[r2SCAN+rVV10] Rb₃SnS₃ in No. 12: avg. Bader charge (Rb) = 0.81 e, avg. Bader charge (Sn) = 1.13 e, avg. Bader charge (S) = -1.19 e
[DFT-r2SCAN] wolframite-type InNbO₄: ρ = 6.22 g/cm3, E_hull (compound itself excluded from the hull) = -54 meV atom⁻¹, cohesive energy Ec = 5.88 eV/atom
[r2SCAN+rVV10 with HSE06 band edges] Fm-3m PbS(100)/F-43m GaP(110) heterointerface: Ev(PbS) - Ev(GaP) = 0.677 eV, Ec(PbS) - Ec(GaP) = -1.09 eV
[DFT-PBEsol] Ba₂MgWO₆ in No. 225, on the lattice of Ba2CdWO6: lowest optical-branch frequency at the BZ center (negative for an imaginary mode) = 88.61 1/cm, orientationally averaged electronic relative permittivity εr,∞ = 4.516, zero-frequency electronic refractive index (directional average) = 2.125, optical anisotropy Δn (ne − no) = 0.000
[DFT-r2SCAN] Ca3ZnON2 in P4/mmm: avg. Bader charge (Ca) = 1.48 e, avg. Bader charge (Zn) = 0.55 e, avg. Bader charge (O) = -1.52 e, avg. Bader charge (N) = -1.74 e
[DFT-r2SCAN] Pa2NHTe2 in Ibam: nearest-neighbour Pa–N distance = 2.31 Å, nearest-neighbour Pa–H distance = 2.44 Å, nearest-neighbour Pa–Te distance = 3.21 Å
[DFT-r2SCAN] Ca₂CuIn₃ in No. 8: optical dielectric constant (real part, 633 nm) = -4.9, imaginary part of the dielectric function at 633 nm = 24
[DFT (LDA)] r-BN in R3m, +2% biaxial strain in the (0001) plane, other dimensions held: lowest optical-branch frequency at the BZ center (negative for an imaginary mode) = 734.3 1/cm
[DFT-r2SCAN] SrAgGa in C2/m: first-neighbor distance r(Ga–Ga) = 2.53 Å, nearest-neighbour Ag–Ga distance = 2.73 Å, nearest-neighbour Sr–Ag distance = 3.26 Å
[DFT-r2SCAN] KBe₂B₃O₇(11-2) in No. 15, top layer KBeO, then Be: energy of occupied surface states above the valence band maximum = 1.63 eV, empty surface state depth below EC = 0.29 eV, azimuthally averaged tensile surface stress = -0.2 N/m
[r2SCAN+rVV10 with HSE06 band edges] Fm-3m CaO(100) on Cmc21 K2Se3(010): Ev(CaO) - Ev(K₂Se₃) = -1.02 eV, Ec(CaO) - Ec(K₂Se₃) = 2.81 eV
[r2SCAN+rVV10] Cs₂AcScTe₄ in No. 10: electron effective mass m* = 0.69 m_e
[strained cells' levels (r2SCAN, without spin-orbit coupling)] Be₂Si₂As₃P in No. 5: hole deformation potential Ξh = 2.0 eV
[DFT-r2SCAN] K2CuVS4 in Fddd, (100) surface, 4.0 Å film: surface ionization potential (IP) = 3.99 eV
[HSE03] MgRhCuSn in No. 216: density of states N(E) averaged over approximately EF ± 0.2 eV = 0.331 states/eV per atom, mean carrier speed at the Fermi energy = 9.777 10⁵ m/s, arithmetic mean of the Voigt and Reuss shear moduli = 39.05 GPa, VRH Young's modulus = 106.0 GPa, single-crystal elastic constant C11 = 142.2 GPa, single-crystal elastic constant C12 = 113.8 GPa
[DFT-r2SCAN] Bi₂MgTiO₆ in No. 146: C15 = -4.9 GPa
[DFT-r2SCAN] ReOs2 in Cmcm, neutral Os vacancy: vacancy-induced change in total magnetic moment = 0.00 μ_B
[DFT-r2SCAN] Sc2Rh2Zn in Immm: R at λ = 450 nm = 48 %, R at λ = 550 nm = 48 %, R at λ = 633 nm = 49 %, R at λ = 650 nm = 49 %
[r2SCAN+rVV10 with HSE06 band edges] HfSe₃ in No. 11, S_Se defect, site 2e at 0.74 0.25 0.45, in the growth that favours it most: E_f(q = 0, EF = E_VBM) = 0.05 eV
[DFT-PBEsol] AuReN2 in P63/mmc, (10-12) surface: workfunction = 5.24 eV
[r2SCAN with HSE06 band edges] GaAs, C_Ga defect: number of unpaired electrons (q = +1) = 0.00, number of unpaired electrons (q = 0) = 1, number of unpaired electrons (q = -1) = 0.00
[DFT-HSE06] Ca₃C₃Se in No. 187: calculated band gap = 1.93 eV
[r2SCAN+U] RbMgFeF₆ in No. 74: energy above the ground-state hull = 4 meV atom⁻¹, ρ = 3.41 g/cm3
[r2SCAN+rVV10] La₈P₃OTe₄ in No. 166: heat of formation = -1.98 eV/atom
[DFT-r2SCAN] Sr₂Ir₃AgGa₄ in No. 115: electronic DOS at the Fermi energy = 0.44 per eV per atom
[r2SCAN + spin-orbit coupling] Sc(NO3)2(OH)·3H2O in P-1: hole-band spin splitting = 0.00 meV, valence-band spin-splitting coefficient α = 0.00 eV Å, CB spin splitting = 0.00 meV, conduction-band spin-splitting coefficient α = 0.00 eV Å
[DFT-r2SCAN] HfPd₂Si₂ in No. 139: volume per atom = 15.6 Å3/atom
[DFT-r2SCAN] YRhSb in Pnma: bare plasma frequency ωpl = 3.63 eV, vF,rms = 4.92 ×10⁵ m/s, figure of merit ρ0λ = 19.1 ×10⁻¹⁶ Ω m², smallest intraband plasma frequency = 2.99 eV, maximum plasma frequency = 4.44 eV, electrical resistivity times electron mean free path (ρ·λ) for transport along the best axis = 12.3 ×10⁻¹⁶ Ω m²
[DFT-r2SCAN] Aurivillius-phase SrBi₂Ta₂O₉ in No. 36: mean longitudinal optical phonon energy = 64 meV
[DFT-HSE06] RbMgPdCl₆ in No. 5: calculated direct gap Eg^dir = 1.87 eV
[DFT-HSE06] PbF4 in I4/mmm: calculated band gap of the monolayer = 4.57 eV
[HSE03] Nb₅Mo₄ in No. 139: density of states N(E) averaged over approximately EF ± 0.2 eV = 0.625 states/eV per atom